First-principles data

Within DFT (PBE), GeNi₂Si (Pmc2₁) is found to have a conventional cell volume of 103.8 Å³ and a number of atoms in the cell of 8.
layered perovskite O₄Sr₂Ti was studied in r²SCAN+U, where its conventional cell volume (Z = 2) equals 190.7 Å³ and its volume per atom equals 13.62 Å³.
Within SevenNet-0 (machine-learned potential), GeHfN₄Sn₂ (Cm) is found to have a conventional cell volume (16 atoms) of 255.6 Å³ and a volume per atom of 15.97 Å³.
Within r2SCAN meta-GGA, CaHO₄P (Cc) is found to have a conventional cell volume of 302.7 Å³ and a number of formula units Z of 4.
Within r2SCAN meta-GGA, Ca4IrO6 (R-3c) is found to have a conventional cell volume (hexagonal axes, Z = 6) of 838.9 Å³ and a volume per atom of 12.71 Å³.
Within r2SCAN meta-GGA, Cd₃Mg₃S₂Te₄ (Cm) is found to have a conventional cell volume of 729.4 Å³ and a number of formula units Z of 2.
ScNbSi (P4/nmm) was studied in HSE06 hybrid DFT, where its conventional cell volume equals 110.8 Å³ and its number of formula units Z equals 2.
Within r2SCAN meta-GGA, AgAlLa₄ (P2₁/m) is found to have a conventional cell volume of 368.3 Å³ and a number of formula units Z of 2.
C₃Mo₂V₂ (C2/m) was studied in PET-MAD-S 1.6 (machine-learned potential), where its conventional cell volume (Z = 2) equals 149.0 Å³.
BRbS₂ (R3̄c) was studied in r2SCAN meta-GGA, where its conventional cell volume (hexagonal axes, Z = 18) equals 1986 Å³.
Within r2SCAN meta-GGA, CO₅Ti₄ (C2/m) is found to have a conventional cell volume (Z = 2) of 216.8 Å³.
Within DFT (PBEsol), Ca₂MnO₆V (P4/mmm) is found to have a conventional cell volume of 104.5 Å³, a number of atoms in the cell of 10 and a volume per atom of 10.45 Å³.
Al₅GaSb₆ (P31m) was studied in r2SCAN meta-GGA, where its conventional cell volume equals 352.2 Å³ and its number of formula units Z equals 1.
Within PET-MAD-S 1.6 (machine-learned potential), SrMg2F6 (P-31m) is found to have a conventional cell volume (9 atoms) of 122.5 Å³.
Within DFT (PBEsol), Cd₂SSe (Pmc2₁) is found to have a conventional cell volume of 211.8 Å³ and a number of formula units Z of 2.
Within r2SCAN meta-GGA, Ta10PdAu9N8 (Pmm2) is found to have a conventional cell volume of 380.8 Å³, a number of atoms in the cell of 28 and a volume per atom of 13.60 Å³.
Within DFT (PBEsol), Li10SnP2S12 (P42mc) is found to have a conventional cell volume (50 atoms) of 960.4 Å³.
CsTm5Te8 (C2/m) was studied in r²SCAN+rVV10, where its conventional cell volume (Z = 2) equals 981.1 Å³ and its volume per atom equals 35.04 Å³.
BeZn2S2Te (Imm2) was studied in PET-OMat-S (machine-learned potential), where its conventional cell volume (Z = 2) equals 252.0 Å³.
La₂Na₂O₁₀Ti₃ (I4/mmm) was studied in r2SCAN meta-GGA, where its conventional cell volume equals 421.9 Å³ and its number of formula units Z equals 2.
Zr4Bi3AsSe4 (Cm) was studied in r2SCAN meta-GGA, where its conventional cell volume equals 573.7 Å³ and its number of formula units Z equals 2.
Within PET-OMAD-S (machine-learned potential), Au₄InSn (R3) is found to have a conventional cell volume (hexagonal axes) of 350.4 Å³ and a number of atoms in the cell of 18.
Within r2SCAN meta-GGA, Ti2AuZn (I4/mmm) is found to have a conventional cell volume (8 atoms) of 127.1 Å³.
Within DFT (PBE), AgBiLi₂ (F4̄3m) is found to have a conventional cell volume (16 atoms) of 320.5 Å³.